First-principles data

Crystal  Space group  System  Theory  Remark  Electronic specific-heat coefficient γ [mJ/(mol K²)]  observed
HfTiSe2Te2  #10  +1% axial strain in the [010] direction  PBEsol+DMFT  -  3.696  -
AuNiS2  C2/c  -  PBEsol+DMFT  -  6.952  -
Nb2Se3Te  P-6m2  -  PBEsol+DMFT  -  22.224  -
ordered Cd0.5Zn0.5Rh  #225  -  PBEsol+DMFT  -  3.184  -
NaFeP  P4/nmm  -  PBEsol+DMFT  -  3.591  -
V4W5  #139  -  PBEsol+DMFT  -  17.262  -
CoPtNi2N  #123  -  PBEsol+DMFT  not the ground state  34.490  -
NbWCo10  #149  -  PBEsol+DMFT  -  88.36  -
WNb2C2Si  #194  -  PBEsol+DMFT  -  7.626  -
TiCo4Ge3  #139  (001)-plane biaxial strain: -1.2%  PBEsol+DMFT  -  41.104  -
TcPdO4  #14  -  PBEsol+DMFT  -  14.148  -
HfNbS4  #12  -  PBEsol+DMFT  -  6.570  -
Ti3NiS6  #148  -  PBEsol+DMFT  -  11.98  Ni0.3333TiS2 (alloy): Sommerfeld coefficient 10 mJ/(mol K²)
TiZnMg2  #123  -  PBEsol+DMFT  -  14.860  -
FeCo2B  #62  -  PBEsol+DMFT  -  47.12  -
VCo3  #139  -  PBEsol+DMFT  -  28.700  -